DFT results

Compound, Space group, Functional, Result
Zr₂TiAg, #131, PBEsol+DMFT, Sommerfeld coefficient γ 17.232 mJ/(mol K²)
VAt₂Cl, #63, r2SCAN+rVV10, energy above the convex hull 42 meV/atom; density of states at the Fermi level 0.47 per eV per atom; unrenormalized Sommerfeld coefficient γ_0 4.40 mJ/(mol K²); density 6.37 g/cm3; energy of formation including the spin-orbit interaction -0.797 eV per atom